Calculated properties

With r²SCAN+rVV10, we obtain for RuC₄O₄I₂ in #15 an energy above hull of 133 meV/atom, a cohesive energy of 5.37 eV/atom, a density of 3.26 g/cm³ and a formation energy with spin-orbit coupling of -0.654 eV/atom.

Calculations on Cs₃La₂TbTe₆ (cesium lanthanum terbium telluride) in #12 with r²SCAN+rVV10 (remark: 4f levels left out) yield an energy above hull of 4 meV/atom, a density of 5.33 g/cm³ and a formation energy with spin-orbit coupling of -1.713 eV/atom.

Calculations on CoTaO₄ (cobalt tantalum oxide) in #12 with r²SCAN+U yield an energy above hull of 66 meV/atom, a density of 7.16 g/cm³ and a formation energy with spin-orbit coupling of -2.306 eV/atom.

With r²SCAN+U, we obtain for Mn3Fe2Ti(PO4)6 in P1 an energy above hull of 66 meV/atom and a density of 3.43 g/cm³.

With r²SCAN+rVV10, we obtain for C8H3ClO3 in P-1 an energy above hull of 249 meV/atom, a cohesive energy of 5.59 eV/atom and a density of 1.72 g/cm³.

Calculations on AlVO4 in Pnc2 with r²SCAN yield an energy above hull of 60 meV/atom, a cohesive energy of 6.07 eV/atom and a density of 4.27 g/cm³.

Calculations on CoHf₆Cl₁₅ (cobalt hafnium chloride) in #229 with r²SCAN yield an energy above hull of 0.0 meV/atom, a cohesive energy of 4.78 eV/atom, a density of 5.25 g/cm³ and a formation energy with spin-orbit coupling of -1.939 eV/atom.

With r²SCAN, we obtain for Cu₂HfTe₂S in #12 an energy above hull of 26 meV/atom, a cohesive energy of 4.33 eV/atom, a density of 7.07 g/cm³ and a formation energy with spin-orbit coupling of -0.715 eV/atom.

Calculations on Ca₄ZnO₅ (calcium zinc oxide) in #79 with r²SCAN yield an energy above hull of 61 meV/atom, a cohesive energy of 5.24 eV/atom and a density of 3.90 g/cm³.

Calculations on Tl₃PmTb₂S₆ (thallium promethium terbium sulfide) in #12 with r²SCAN+rVV10 (remark: 4f levels left out) yield an energy above hull of 1 meV/atom, a density of 6.66 g/cm³ and a formation energy with spin-orbit coupling of -1.685 eV/atom.

Calculations on C₁₅H₁₆F₃NO₄ in #2 with r²SCAN+rVV10 yield an energy above hull of 239 meV/atom, a cohesive energy of 4.85 eV/atom and a density of 1.54 g/cm³.

With r²SCAN+U+rVV10, we obtain for K₂CuMnBr₆ (potassium copper manganese bromide) in #87 an energy above hull of 26 meV/atom and a density of 4.04 g/cm³.